We ran HSE06+SOC on orthorhombic ordered Mg0.5Hg0.5Te [#31] and found that its undoped conductivity over relaxation time (600 K) is 4.9e-05 ×10¹⁸ per Ω m s and its undoped conductivity over relaxation time (900 K) is 0.0037 ×10¹⁸ per Ω m s.

When a (100) slab of C15 Co2Ta (top layer 2 Co, then Ta) is calculated with r²SCAN, the work function is 4.23 eV.

We ran r2SCAN+rVV10 on rock-salt praseodymium bismuthide and found that its mean Bader charge (Pr) is 1.55 e and its mean Bader charge (Bi) is -1.55 e.

We ran r2SCAN+rVV10 shifted to the HSE06 gap on monoclinic GeH3SCl3 [#8] and found that its refractive index at long wavelengths is 2.02, its electronic permittivity is 4.06, its refractive index at 589 nm is 2.14, its birefringence at long wavelengths is 0.055, its birefringence at 589 nm is 0.072 and its onset of direct absorption at 1 per μm is 2.76 eV.

We ran N12 on SrAuZn2Sn [Imm2] and found that its energy of formation is -0.34 eV per atom.

We ran SevenNet-0 (machine-learned potential) on La2CuO4 [Cmce] (+0.75% shear strain between [001] and [100]) and found that its energy relative to the unstrained cell is 0.174 meV/atom and its shear stress is 0.531 GPa.

When hole-type charge carriers in hexagonal Be3ZnRbF9 [#188] is calculated with r2SCAN+SOC (remark: The holes are so heavy that they may hop rather than move in bands, which the calculation assumes), the Seebeck coefficient at 600 K (doping 1e+18 per cm³) is 846 μV/K, the Seebeck coefficient at 600 K (doping 1e+19 per cm³) is 647 μV/K, the Seebeck coefficient at 600 K (doping 1e+20 per cm³) is 448 μV/K and the Seebeck coefficient at 600 K (doping 1e+21 per cm³) is 247 μV/K.

When orthorhombic Al3W3Nb2TaTi3 [#44] is calculated with GGA-PBEsol, the volume is 16.1 Å³ per atom.

When a (101) slab of tetragonal Ni2Rh4Ti2B [#139] (17.7 Å slab) is calculated with HSE, the density of states within about 0.2 eV of the Fermi level is 0.582 states/eV per atom.

When orthorhombic IrSr [#63] is calculated with r²SCAN, the volume is 27.9 Å³ per atom.

We ran HSE on a magnesium-site vacancy (VMg) in clinopyroxene magnesium metagermanate [#15] (4e site (0, 0.73, 0.25)) and found that its transition level above valence band (0/-1) is 1.13 eV, its transition level below conduction band (0/-1) is 3.46 eV, its transition level above valence band (-1/-2) is 1.56 eV and its transition level below conduction band (-1/-2) is 3.03 eV.

We ran r²SCAN on orthorhombic CoNiCuS4 [#74] and found that its quadrupole coupling size (Ni) is 9.66 MHz, its highest NQR line (Ni) is 4.83 MHz, its field gradient Vzz (Co) is -2.63 ×10²¹ V/m², its field gradient's asymmetry (Co) is 0.29, its quadrupole coupling size (Co) is 26.7 MHz and its highest NQR line (Co) is 5.67 MHz.

When tetragonal BiTi2 [#139] is calculated with r²SCAN, the net moment is 0.00 μB per atom.

We ran r²SCAN on a neutral H vacancy (1-fold site) in BaMg2FeH8 [P-3m1] (36-atom cell) and found that its net spin moment of the cell is 1 μB and its largest spin moment on one atom is 0.422 μB.

We ran r²SCAN on tetragonal Zn5Pd2 [#127] and found that its unscreened plasma energy of free electrons is 7.25 eV, its least unscreened plasma energy over polarisations is 5.72 eV, its lowest plasmon is 11.91 eV, its plasmonic quality −ε1/ε2 at 633 nm is 0.78, its sunlight absorbed by an opaque piece is 29 % and its daylight through a 10 nm film is 36 %.

We ran r²SCAN on Ta4W3 [Cm] and found that its interband ε2 (3 eV) is 18 and its interband ε2 (5 eV) is 17.

When Fe2CrO4 [P41] is calculated with r2SCAN+U, the mean Bader basin volume (Fe) is 9.3 Å³, the mean Bader basin volume (Cr) is 7.5 Å³ and the mean Bader basin volume (O) is 12.0 Å³.

When IrAu8 [I4/mmm] is calculated with r²SCAN, the unscreened plasma energy of free electrons is 5.71 eV, the lowest plasmon is 23.66 eV, the plasmonic quality −ε1/ε2 at 633 nm is 0.79, the sunlight absorbed by an opaque piece is 32 %, the daylight through a 10 nm film is 27 % and the width of hyperbolic range is 0.00 eV.

When double perovskite MoCrCa2O6 is calculated with r2SCAN+U, the shear modulus is 91.9 GPa, the Young's modulus is 236 GPa, the Poisson ratio is 0.28, the density is 4.76 g/cm³, the hydrostatic bulk modulus is 182 GPa and the universal anisotropy index is 0.16.

We ran r²SCAN on a dilute Cu solute in Ti5C4N [R-3m] and found that its heat of solution of Cu is 2.42 eV, its heat of solution of Cu at saturation is 2.42 eV, its change of volume by one atom of Cu is 10.1 Å³ and its excess of the heat at saturation over that from the element is 0.00 eV.

When rhombohedral ordered Cd0.25Hg0.75SbAs [#160] is calculated with PET-OMat-S (machine-learned potential) (remark: doubtful: it relaxed to a cell whose proportions differ from the given one's by over 8%), the elastic constant C44 is 6.99 GPa, the highest zone-centre vibration of the computed cell is 219.6 cm⁻¹, the energy of mixing from HgSbAs and CdSbAs in the R3m structure is 10.20 meV/atom, the Poisson's ratio (Hill average) is 0.274, the longitudinal speed of sound in a polycrystal is 2.040 km/s and the transverse speed of sound in a polycrystal is 1.138 km/s.

We ran r²SCAN on tetragonal Be2BaAsP [#107] and found that its energy above hull is 4 meV/atom, its cohesive energy is 3.99 eV/atom and its density is 4.58 g/cm³.

When free carriers (electrons) in monoclinic C10H8AgClN2 [#15] is calculated with HSE06+SOC (remark: The electrons are so heavy that they may hop rather than move in bands, which the calculation assumes), the highest power factor over relaxation time (300 K) is 5.8 ×10¹⁰ W/(m K² s), the highest power factor over relaxation time (600 K) is 6.0 ×10¹⁰ W/(m K² s) and the highest power factor over relaxation time (900 K) is 5.3 ×10¹⁰ W/(m K² s).

We ran HSE on tetragonal PtMnZr [#129] (remark: not the ground state) and found that its lowest optical phonon at the zone centre (negative if imaginary) is 71.15 cm⁻¹.